Calculated properties

At the DFT (r2SCAN) level, Ti2Pd2Cu2InGa (space group P-4m2) shows an interband ε2 (3 eV) of 17 and an interband ε2 (5 eV) of 9.6.

According to DFT (r2SCAN), RbGdW2O8 (space group C2/c) has a bulk modulus of 100 GPa.

At the DFT (r2SCAN) level, LaY3O6 (space group Ia-3) shows a density of 5.29 g/cm³, an energy above competing phases of 26 meV/atom and a cohesive energy of 7.13 eV/atom.

At the DFT (r2SCAN) level, Y3Ir2Sn3 (space group Cmcm) shows an interband ε2 (0.5 eV) of 50, an interband ε2 (0.75 eV) of 32, an interband ε2 (1 eV) of 23, an interband ε2 (1.25 eV) of 22, an interband ε2 (1.5 eV) of 17 and an interband ε2 (2 eV) of 12.

At the DFT (r2SCAN) level, NiRu2Ga3 (space group P4/mmm) shows a reflectance (450 nm) of 43 %, a reflectance (550 nm) of 46 %, a reflectance (633 nm) of 43 % and a reflectance (650 nm) of 42 %.

At the r2SCAN+U and HSE06 level, V3(PO4)2 (space group P21/c) shows a strongest infrared line of 1055 cm-1, a strongest infrared line's intensity of 2303 km/mol, a total infrared intensity of 8277 km/mol and a highest polar longitudinal frequency of 1171 cm-1.

According to DFT (r2SCAN), FeNi5Cu2 (space group I4/mmm) (remark: metallic, and in good metals electrons carry most of the heat) has a bulk over shear modulus of 2.24, a longitudinal sound speed of 5.91 km/s, a transverse sound speed of 3.13 km/s, a mean sound speed of 3.50 km/s, a Debye temperature of 470 K and a minimum lattice thermal conductivity of 1.4 W/(m K).

At the DFT (r2SCAN) level, Ba2MnN3 (space group Cmce) shows an electrons per atom (filled shells, Ba 5p) of 5.9, a band centre from the valence band top (filled shells, Ba 5p) of -13.20 eV, an electrons per atom (filled shells, Mn 3d) of 5.1, a band centre from the valence band top (filled shells, Mn 3d) of -4.02 eV, an electrons per atom (filled shells, N 2p) of 4.3 and a band centre from the valence band top (filled shells, N 2p) of -3.27 eV.

According to r2SCAN-L, CaAg3Au2 (space group Imm2) has a volume of 20 Å³ per atom.

At the hybrid DFT (HSE06) level, the BeTe(100)/ZnSnAs2(100) heterojunction, lattice match 3 (remark: not checked against measurements) shows a valence offset (film less substrate) of -0.14 eV and a conduction offset (film less substrate) of 1.58 eV.

According to r2SCAN+U, LiMoO2 (space group R-3m) (for T = 300 K) has a frequency below which heat is carried (50%) of 114 cm-1 and a frequency below which heat is carried (90%) of 403 cm-1.

According to DFT (r2SCAN), KLaCdO3 (space group P21/m) has an energy above hull of 54 meV/atom, a cohesive energy of 4.67 eV/atom and a density of 5.83 g/cm³.

At the r2SCAN+D3 level, hcp Y (space group P63/mmc) shows a lattice constant a of 3.620 Å and a lattice constant c of 5.836 Å. When Y (P63/mmc) is measured, a = 3.645, c = 5.731 Å (α, hcp, 298 K).

According to DFT (r2SCAN), Ca3Au4In7 (space group C2/m) has a states at Fermi level with spin-orbit coupling of 0.36 per eV per atom.

According to DFT (r2SCAN), Au2ZnAl (space group P4mm) has a resistivity times mean free path along worst axis of 12.7 ×10⁻¹⁶ Ω m².

At the DFT (r2SCAN) level, Cr2CoRu (space group Pmmm) shows a resistivity times mean free path along worst axis of 9.01 ×10⁻¹⁶ Ω m² and a spin polarisation of current of -10 %.

According to DFT (r2SCAN), Ti5CSb3 (space group P63/mcm) has a formation energy of -0.7 eV per atom.

At the DFT (r2SCAN) level, NiPt6Au (space group P4/mmm) shows a states at Fermi level with spin-orbit coupling of 1.00 per eV per atom.

At the r2SCAN+rVV10 level, C9H13N5O3 (space group P-1) shows an electron mass (at 9° from a) of 4.3 m_e, an electron mass (at 6° from the normal to the ac plane) of 16 m_e and an electron mass (at 8° from the normal to the ab plane) of 24 m_e.

At the DD-RSH-CAM level, O vacancy in PbTeO3 (space group P41) (site 4a at 0.12 0.48 0.6) shows a transition level above valence band (+2/0) of 2.82 eV, a transition level below conduction band (+2/0) of 1.77 eV, a transition level above valence band (0/-2) of 3.56 eV and a transition level below conduction band (0/-2) of 1.03 eV.

At the r2SCAN+U+rVV10 level, MnC6O6N2H6S2F6 (space group P-1) shows an electrons per atom (filled shells, F 2p) of 5.1 and a band centre from the valence band top (filled shells, F 2p) of -6.19 eV.

At the r2SCAN+U level, Rb2NaCu2F7 (space group I4/mmm) shows a net magnetic moment of 0.0 μB per atom.

At the r2SCAN + SOC level, BaNiAs (space group P63/mmc) shows an orbital moments (spins along c, Ni) of 0.035 μB and an orbital moments (spins along a, Ni) of 0.027 μB.

According to DFT-PBEsol, Ga2AlPAs2 (space group I-4m2) has a lowest optical phonon at the zone centre (negative if imaginary) of 79.28 cm⁻¹.